Computed values

Cs2PdAs2 (cesium palladium arsenide) [Cmcm, No. 63] by r2SCAN+rVV10 -> electron effective mass along [100] 0.54 mₑ, electron effective mass m_e* along the c direction 0.96 mₑ, effective mass of electrons along the crystallographic b axis 1.4 mₑ
C12H8MnN4S2 [C2/c, No. 15] by r2SCAN+rVV10 -> electron effective mass along [100] 1.1 mₑ
SrAu2GeS4 [I222, No. 23] by r2SCAN+rVV10 -> electron effective mass along [100] 0.26 mₑ, effective mass of electrons along the crystallographic b axis 0.32 mₑ, electron effective mass m_e* along the c direction 0.39 mₑ
MnMoF5 (manganese molybdenum fluoride) [C2/c, No. 15] by r2SCAN+U -> electron effective mass m_e* along the c direction 0.67 mₑ, effective mass of electrons along the crystallographic b axis 1.5 mₑ, electron effective mass perpendicular to the bc plane 1.7 mₑ